DFT results

Cr8Co intermetallic (space group I4/mmm) | r2SCAN meta-GGA (remark: other calculations of this phase find no net moment) | magnetic moment 3.22 μB/formula unit
Tl2SiTe3 (space group Pnma) | vdW-DF-cx | magnetic moment 0.00 μB per formula unit
HfZn2In intermetallic (space group P4/mmm) | r2SCAN meta-GGA | net moment 0.00 μB/formula unit
magnesium tin arsenide MgSnAs2 (space group P-4m2) | r2SCAN meta-GGA | net magnetic moment 0.00 μB per formula unit
C1b NiMnSb | r2SCAN meta-GGA | total magnetic moment 4.05 μB per formula unit
CoPtAgCu intermetallic (space group Pmm2) | GGA-PBEsol (remark: another spin order may be lower) | net moment per formula unit 1.85 μB
Ba2Cu3O4Cl2 (space group I4/mmm) | AM05 | net moment 0.47 μB/formula unit
GdCoIn5 intermetallic (space group P4/mmm) | r2SCAN meta-GGA | net moment per formula unit 0.00 μB
strontium niobium molybdenum oxide Sr2NbMoO6 (space group P4/mmm) | r2SCAN meta-GGA | net magnetic moment 0.00 μB per formula unit
Mn2Fe7Co intermetallic (space group P1) | BEEF-vdW (remark: another spin order may be lower) | total spin moment per formula unit 19.20 μB
Y2ScIn intermetallic (space group Cmcm) | r2SCAN meta-GGA | net moment 1.8 μB/formula unit
GaH2Br5 (space group P1) | r²SCAN+rVV10 | magnetic moment 0.00 μB/formula unit
sodium chromium arsenide NaCrAs (space group P4/nmm) | r²SCAN+rVV10 | total spin moment 0.00 μB per formula unit
sodium platinum hydride Na2PtH2 (space group Fdd2) | r2SCAN meta-GGA | total magnetic moment 0.00 μB per formula unit
LiClO4 (lithium perchlorate) (space group I4_1/amd) | r2SCAN meta-GGA | total spin moment per formula unit 0.00 μB
B2 TmCd | r2SCAN meta-GGA (remark: other calculations of this phase find no net moment) | net magnetic moment 1.54 μB per formula unit